Calculated properties

* Al2 As3 In1 Se1 Zn1 in R3m: HSE06 conventional cell volume (hexagonal axes, 24 atoms) 584.4 Å³, volume per atom 24.35 Å³
* Ba1 Br6 Cd1 Sr1 in Imm2: HSE06 conventional cell volume 612.0 Å³, number of formula units Z 2
* Cu1 Hf1 Zr2 in P4/mmm: PBEsol conventional cell volume 77.25 Å³, number of formula units Z 1
* Mg1 Ni1 Zn1 in Imma: PET-OMat-S (machine-learned potential) conventional cell volume 175.3 Å³, number of formula units Z 4, volume per atom 14.60 Å³
* Co1 Nb1 Rh1 V5 in Pmm2: PBEsol conventional cell volume (8 atoms) 106.2 Å³
* Ba2 Bi2 S1 Sc2 in I4/mmm: r2SCAN+rVV10 conventional cell volume (14 atoms) 437.4 Å³, volume per atom 31.24 Å³
* LaZr2CoIr in Cmcm: r2SCAN conventional cell volume (20 atoms) 428.9 Å³, volume per atom 21.45 Å³
* Ca4ZnAl in P4/mmm: PBEsol conventional cell volume (6 atoms) 176.8 Å³
* Nb6 Ti7 in R$\bar{3}$m: PET-OMat-S (machine-learned potential) conventional cell volume (hexagonal axes) 690.8 Å³, number of atoms in the cell 39
* Lu1 Rb1 Te2 in P6$_{3}$/mmc: r2SCAN+rVV10 conventional cell volume 283.5 Å³, number of atoms in the cell 8
* Ti3 V1 W2 in P4/mmm: PBEsol (remark: not the ground state; doubtful) conventional cell volume (Z = 1) 91.40 Å³
* Cu1 Mo1 in Pmma: LDA conventional cell volume (Z = 2) 52.19 Å³
* UWC2 in Pnma: r2SCAN conventional cell volume 203.0 Å³, number of formula units Z 4
* ordered Pd$_{3}$In$_{1.5}$Ga$_{0.5}$Mg in Cmmm: r2SCAN conventional cell volume (24 atoms) 392.4 Å³
* Ni1 Pd1 in P$\bar{3}$m1: PBE conventional cell volume (4 atoms) 53.54 Å³, volume per atom 13.38 Å³
* Ag1 In1 S1 Se1 in I2$_{1}$2$_{1}$2$_{1}$: PBE conventional cell volume (16 atoms) 431.6 Å³, volume per atom 26.98 Å³
* Al1 As1 Se6 Si3 in R3m: r2SCAN+rVV10 conventional cell volume (hexagonal axes, Z = 3) 895.3 Å³, volume per atom 27.13 Å³
* K1 P1 Pb1 in Imma: PET-OMat-S (machine-learned potential) conventional cell volume 347.0 Å³, number of atoms in the cell 12
* C2 N2 S2 Se1 in Pnma: r2SCAN+D3(BJ) conventional cell volume 537.7 Å³, number of formula units Z 4, volume per atom 19.20 Å³
* Co1 O4 Ta1 in C2/m: r2SCAN+U conventional cell volume 281.8 Å³, number of atoms in the cell 24, volume per atom 11.74 Å³
* S1 Se1 Si1 in Ima2: SevenNet-0+D3(BJ) (machine-learned potential) conventional cell volume 302.2 Å³, number of atoms in the cell 12, volume per atom 25.18 Å³
* S1 Sb2 Se2 in P$\bar{3}$m1: r2SCAN+rVV10 conventional cell volume 132.9 Å³, number of formula units Z 1
* Ta5C3Sb2 in R-3m: PBEsol conventional cell volume (hexagonal axes, 30 atoms) 435.1 Å³
* As1 Hf1 Te1 in Immm: r2SCAN+rVV10 conventional cell volume (12 atoms) 266.4 Å³